Task: estimate the r²SCAN result for holmium copper tin sulfide (Ho₃CuSnS₇) (P6₃, no. 173).
Answer: electron polaron coupling constant α 1.36, electron polaron binding energy Ep 44 meV, effective mass of the electron polaron 0.87 m_e, Fröhlich coupling constant α for holes 1.60, E_bind of the hole polaron 52 meV and hole polaron effective mass 1.3 m_e

Task: estimate the r2SCAN+rVV10 with HSE06 band edges result for a fluorite-type PrH₂(111) contact on rhombohedral KPrTe₂(101̄4) (remark: this method failed a lab check: a barrier's change between two metals on one substrate; 4f levels left out).
Answer: Ec − EF at the interface 0.114 eV and EF − Ev at the interface 1.49 eV

Q: What does MACE-MPA-0+D3(BJ) (machine-learned potential) give for Ba3TiSe5 (I4/mcm) (on the lattice of Ba3SiSe5)?
A: The lowest q = 0 optical phonon frequency ν_opt (minus sign if imaginary) is 43.41 cm^-1.

Q: What does r2SCAN+U give for barium lanthanum manganese fluoride (BaLaMnF₇) (I4mm, no. 107)?
A: The V/N is 15.2 Å^3/atom.